Calculated properties

At the r2SCAN meta-GGA level, YFeAl (Imma) shows a log moment slope with log volume of 0.85 and a hydrostatic bulk modulus of 81.7 GPa.

At the r2SCAN meta-GGA level, CoPt8 (I4/mmm) shows a log moment slope with log volume of 0.85 and a hydrostatic bulk modulus of 259 GPa.

According to r2SCAN meta-GGA, Eu₂VO₄(SO₄) (I4̄m2) has a log moment slope with log volume of 0.02 and a hydrostatic bulk modulus of 94.4 GPa.

According to r2SCAN meta-GGA, FeCoNi2 (P4/mmm) has a log moment slope with log volume of 0.54 and a hydrostatic bulk modulus of 208 GPa.

According to r2SCAN meta-GGA, SrMn2Al9 (P6/mmm) has a log moment slope with log volume of 1.62 and a hydrostatic bulk modulus of 72.2 GPa.

At the r2SCAN meta-GGA level, La₂NiAuN (P4/mmm) shows a log moment slope with log volume of 2.38 and a hydrostatic bulk modulus of 101 GPa.

According to r2SCAN meta-GGA, PrTiGe (P4/nmm) (remark: 4f moments left out) has a log moment slope with log volume of 0.25 and a hydrostatic bulk modulus of 72.3 GPa.

According to r2SCAN meta-GGA, La₃Fe₃Ga (Cmcm) has a log moment slope with log volume of 0.60 and a hydrostatic bulk modulus of 43.9 GPa.

According to r2SCAN meta-GGA, Mn2Rh3Pt4 (C2/m) has a log moment slope with log volume of 0.67 and a hydrostatic bulk modulus of 223 GPa.

At the r2SCAN meta-GGA level, LaTa₂Fe₉ (R3̄m) shows a log moment slope with log volume of 1.01 and a hydrostatic bulk modulus of 149 GPa.

According to r2SCAN meta-GGA, ScTiGa (P4/nmm) has a log moment slope with log volume of 0.72 and a hydrostatic bulk modulus of 90.2 GPa.

At the r2SCAN meta-GGA level, Sc₂MnPt₃Si₄ (P4̄m2) shows a log moment slope with log volume of 1.01 and a hydrostatic bulk modulus of 152 GPa.

At the r2SCAN meta-GGA level, ScTa₃Mn₈ (Cm) shows a log moment slope with log volume of 1.97 and a hydrostatic bulk modulus of 93.3 GPa.

According to r2SCAN+U, perovskite ScCrO₃ has a log moment slope with log volume of 0.22 and a hydrostatic bulk modulus of 212 GPa.

At the r2SCAN meta-GGA level, VNi6Pt (P-6m2) shows a log moment slope with log volume of 7.77 and a hydrostatic bulk modulus of 216 GPa.

According to r2SCAN+U, Sr2CoPtO6 (P-1) has a log moment slope with log volume of 0.03 and a hydrostatic bulk modulus of 160 GPa.